DFT results

formula	symmetry	method	result
Sc$_8$As$_3$PTe$_4$	R$\bar{3}$m	r2SCAN	density of states at the Fermi energy including spin-orbit interaction 0.47 per eV per atom
Tl$_2$MnPaS$_4$	P2/m	r2SCAN	density of states at the Fermi energy including spin-orbit interaction 0.30 per eV per atom
WNiIr$_2$	Pmmm	r2SCAN	density of states at the Fermi energy including spin-orbit interaction 0.91 per eV per atom; binding energy per atom relative to free atoms (SOC included) 6.43 eV atom⁻¹
kappa-phase Hf$_9$Mo$_4$Fe	-	r2SCAN	density of states at the Fermi energy including spin-orbit interaction 0.98 per eV per atom
Fe2Pt8Ga	C2/m	r2SCAN	density of states at the Fermi energy including spin-orbit interaction 0.66 per eV per atom
Ti2TaSe6	C2/m	r2SCAN+rVV10	density of states at the Fermi energy including spin-orbit interaction 0.38 per eV per atom
Rh$_3$BiTe	Pmc2$_1$	r2SCAN	density of states at the Fermi energy including spin-orbit interaction 0.63 per eV per atom
Mg$_2$Pt$_2$Ga	C2/c	r2SCAN	density of states at the Fermi energy including spin-orbit interaction 0.23 per eV per atom